- Bi2MgTe4 in R-3m: r2SCAN+rVV10 total magnetic moment per atom 0.0 Bohr magnetons per atom
- Cs2Ag2F9 in C2/m: r2SCAN (remark: the magnetic order is undecided) total magnetic moment per atom 0.1 Bohr magnetons per atom
- defect chalcopyrite magnesium gallium selenide: HSEsol total magnetic moment per atom 0.0 Bohr magnetons per atom
- Sc<sub>4</sub>Ir<sub>7</sub>Si<sub>6</sub> in Im-3m: PBE total magnetic moment per atom 0.0 Bohr magnetons per atom